crystal & space group & theory & result & experimental value \\
\hline
V$_3$O$_7$ (trivanadium heptoxide) & #59 & r2SCAN+U+rVV10 and HSE06 & optical permittivity ε$_{opt}$ 4.42; ionic contribution to the dielectric constant 11.7; index of refraction (n) 2.10; double refraction 0.364; normal-incidence reflectance below the band gap 0.126; electronic polarizability 15.3 Å³ per formula unit & - \\
Na4SnSe4 & P-421c & DFT-HSE06 & optical permittivity ε$_{opt}$ 4.38; index of refraction (n) 2.09; double refraction 0.025; normal-incidence reflectance below the band gap 0.125; electronic polarizability 30.1 Å³ per formula unit & - \\
NaLa$_2$(CO$_3$)$_3$F & #187 & DFT-HSE06 & optical permittivity ε$_{opt}$ 2.85; index of refraction (n) 1.69; double refraction 0.171; normal-incidence reflectance below the band gap 0.065; electronic polarizability 17.7 Å³ per formula unit & - \\
Ir$_2$S$_3$ (iridium(III) sulfide) & #60 & DFT-HSE06 & optical permittivity ε$_{opt}$ 13.6; index of refraction (n) 3.69; double refraction 0.176; normal-incidence reflectance below the band gap 0.329; electronic polarizability 15.2 Å³ per formula unit & - \\
δ-germanium disulfide & - & DFT-HSE06 & optical permittivity ε$_{opt}$ 4.83; index of refraction (n) 2.20; double refraction 0.025; normal-incidence reflectance below the band gap 0.140; electronic polarizability 9.62 Å³ per formula unit & GeS2 (amorphous): refractive index = 2.1635 (at 532 nm) \\
Hg3ZrS2Cl6 & P21/c & r2SCAN and r2SCAN+rVV10 & optical permittivity ε$_{opt}$ 4.50; ionic contribution to the dielectric constant 8.03; index of refraction (n) 2.12; double refraction 0.189; normal-incidence reflectance below the band gap 0.129; electronic polarizability 40.0 Å³ per formula unit & - \\
AgBO$_2$ (silver metaborate) & #122 & DFT-r2SCAN & optical permittivity ε$_{opt}$ 4.31; ionic contribution to the dielectric constant 7.50; index of refraction (n) 2.08; double refraction 0.002; normal-incidence reflectance below the band gap 0.122; electronic polarizability 4.62 Å³ per formula unit & - \\
ZnMnSnO$_4$ & #91 & DFT-HSE06 & optical permittivity ε$_{opt}$ 3.82; index of refraction (n) 1.96; double refraction 0.002; normal-incidence reflectance below the band gap 0.105; electronic polarizability 9.82 Å³ per formula unit & - \\
HfMo$_2$O$_8$ (hafnium molybdate) & #164 & r2SCAN and r2SCAN+rVV10 & optical permittivity ε$_{opt}$ 3.75; ionic contribution to the dielectric constant 6.94; index of refraction (n) 1.94; double refraction 0.142; normal-incidence reflectance below the band gap 0.102; electronic polarizability 19.3 Å³ per formula unit & - \\
Sc$_3$Ge$_2$SbTe$_8$ & #12 & DFT-r2SCAN & optical permittivity ε$_{opt}$ 16.56; lowest optical phonon frequency at Γ -32 cm-1; ω$_{max}$(Γ) with LO–TO splitting 238 cm-1 & - \\
Na$_3$OsH$_7$ & #136 & DFT-r2SCAN & optical permittivity ε$_{opt}$ 3.15; ionic contribution to the dielectric constant 5.47; index of refraction (n) 1.78; double refraction 0.009; normal-incidence reflectance below the band gap 0.078; electronic polarizability 11.8 Å³ per formula unit & - \\
Sb2S3 & R-3m & DFT-r2SCAN & optical permittivity ε$_{opt}$ 15.83 & Sb2S3 (phase not stated): electronic permittivity = 7.2 (single crystal, in the basal plane, 90 K, far-infrared reflectivity) \\